Simulation summary

TiSiC2 (R3m) / BLYP / cell volume (hexagonal axes): 146.4 Å³ / number of formula units Z: 3 / volume per atom: 12.20 Å³